Simulation summary

At the r2SCAN+rVV10 level, Pm₂LaRb₃S₆ in C2/m shows an electron effective mass of 0.60 m₀.

According to DFT-r2SCAN, RbV4S8 in C2/m has an average volume per atom of 24.6 Å^3/atom.

At the DFT-r2SCAN level, Al₂Co₃Si in P4/mmm (no spin) shows a DOS within ~0.4 eV of E_F of 0.583 states/eV per atom and an energy relative to the ferromagnetically initialized state of 89.54 meV per Co atom.

At the r2SCAN+rVV10 level, a 2D form of ordered GeS₀.₅Se₀.₅ in P2₁/c (1 layer) (remark: doubtful: it relaxed to a cell whose proportions differ from the given one's by over 8%) shows a cleaving energy of 0.47 J/m2.

According to DFT-r2SCAN, CoTcTiGe in F4̄3m has a density of states effective mass for electrons of 4.8 m₀, an effective density of states in the conduction band at 300 K of 2.6e+20 cm⁻³, an energy separation between the two lowest conduction bands of 0.00 eV, a hole effective mass m_h* of 0.24 m₀, a hole density-of-states effective mass of 0.56 m₀ and an effective DOS N_v (T = 300 K) of 1.1e+19 cm⁻³.

According to r2SCAN with HSE06 band edges, substitutional Ga on the Ge site in AlCuGeS₄ in I4̄ (remark: further charges may be stable) has a (0/−) CTL above the VBM of 0.66 eV and a (0/−) CTL below the CBM of 2.31 eV.

At the vdW-DF-cx level, Zn₆Mo in Fm3̄m shows an average volume per atom of 15.4 Å^3/atom.

At the DFT-r2SCAN level, In₂GeF₆ in P3̄m1 shows an electron effective mass of 0.52 m₀.

According to DFT-r2SCAN, ZnPd₂ in P2/m has an interband contribution to ε_2 at 0.5 eV of 71, an interband contribution to ε_2 at 0.75 eV of 46, an interband contribution to ε_2 at 1 eV of 31, an interband contribution to ε_2 at 1.25 eV of 27, an interband contribution to ε_2 at 1.5 eV of 24 and an interband contribution to ε_2 at 2 eV of 17.

According to DFT-r2SCAN, CuPd₄La₂Sb₃ in P4̄m2 has a mean Bader charge on lanthanum atoms of 1.62 e, a mean Bader charge on palladium atoms of -0.71 e, a mean Bader charge on copper atoms of 0.01 e and a mean Bader charge on antimony atoms of -0.14 e.

According to rVV10, Hf₂ZrSSe₅ in P3m1 (at 0.5 GPa) has a frequency of the lowest Γ-point optical mode (negative values denote imaginary frequencies) of 19.74 cm^-1.

At the r2SCAN with HSE06 band edges level, Cr on Sn's site in Sr2SnO4 in Cmce (in the growth that favours it most) shows a formation energy at the VBM for charge state +2 of -2.35 eV, a formation energy at the VBM for charge state +1 of -1.39 eV, a formation energy at the VBM for charge state 0 of 0.28 eV and a formation energy at the VBM for charge state -1 of 2.77 eV.

At the MACE-MPA-0+D3(BJ) (machine-learned potential) level, Ba2ZnSn in Fm-3m shows a B_0 of 29 GPa.

At the DFT-r2SCAN level, Y2IrCuGa4 in Amm2 shows a mean Bader charge on yttrium atoms of 1.67 e, a mean Bader charge on iridium atoms of -1.70 e, a mean Bader charge on copper atoms of -0.73 e and a mean Bader charge on gallium atoms of -0.23 e.

According to DFT-r2SCAN, AuPd₁₄Sc in P4/mmm has a mean Bader charge on scandium atoms of 1.66 e, a mean Bader charge on palladium atoms of -0.11 e and a mean Bader charge on gold atoms of -0.16 e.

At the r2SCAN+U level, paramontroseite VO2 in Pnma shows a formation energy per atom of -2.41 eV per atom. Measurements on V2O4 (P21/c) find a formation enthalpy of -342 kcal/mol (298 K).

At the DFT-r2SCAN level, La₄Si₃ in I4̄3d shows a CIE L* of 73, a CIELAB red-green coordinate a* of -1, a CIELAB yellow-blue coordinate b* of 0.00 and a C*_ab of 1.

At the r2SCAN+rVV10 level, C₅H₄BF₃N₂O₃ in Pca2₁ shows an O 2p electron count per atom (filled states) of 4.4, a centroid of the occupied O 2p PDOS (E_VBM = 0) of -2.46 eV, a N 2p electron count per atom (filled states) of 2.3, a centroid of the occupied N 2p PDOS (E_VBM = 0) of -6.40 eV, a F 2p electron count per atom (filled states) of 5.6 and a centroid of the occupied F 2p PDOS (E_VBM = 0) of -2.98 eV.

According to r2SCAN+rVV10, Ca3PbPo4 in Pmmm has a Pb 6s electron count per atom (filled states) of 2.0, a centroid of the occupied Pb 6s PDOS (E_VBM = 0) of -7.54 eV, a Pb 6p electron count per atom (filled states) of 1.8, a centroid of the occupied Pb 6p PDOS (E_VBM = 0) of -2.98 eV, a Po 6p electron count per atom (filled states) of 5.1 and a centroid of the occupied Po 6p PDOS (E_VBM = 0) of -1.69 eV.

At the DFT-PBEsol level, lithium tetraselenophosphate in Pmn2₁ (remark: without LO-TO splitting) shows a highest phonon wavenumber at q = 0 (without LO–TO splitting) of 444 cm^-1.

According to DFT-r2SCAN, Sc5Ni2Sb in I4/mcm has a Sc 3d electron count per atom (filled states) of 1.9, a barycentre of the filled part of the Sc 3d band referenced to the Fermi energy of -1.62 eV, a Ni 3d electron count per atom (filled states) of 8.9, a barycentre of the filled part of the Ni 3d band referenced to the Fermi energy of -2.13 eV, a Sb 5s electron count per atom (filled states) of 1.6 and a barycentre of the filled part of the Sb 5s band referenced to the Fermi energy of -10.18 eV.

According to DFT-HSE06, Mg₄CuO₅ in Pnnm has a computed lowest direct bandgap of 3.67 eV, a density of 4.27 g/cc and a signed distance to the hull of all other phases (positive above) of 28 meV atom⁻¹.

According to r2SCAN with HSE06 band edges, a Se antisite on the S site in ordered ZnSe₀.₈₇₅S₀.₁₂₅ in F4̄3m (in the growth that favours it most) (remark: Its formation energy is below zero at every Fermi level, so either the crystal takes up this defect in bulk, or a competing phase that would limit it isn't listed) has a formation energy at the VBM for charge state 0 of -0.14 eV.

At the DFT-r2SCAN level, Zr₃O in R3̄c (at 600 K) shows a cubic anharmonicity of the forces at classical thermal amplitudes as a percentage of the harmonic term of 19, a Γ_4ph as a percentage of Γ_total for heat-carrying phonons of 8 and a percentage of κ_lat carried by phonon coherences of 2.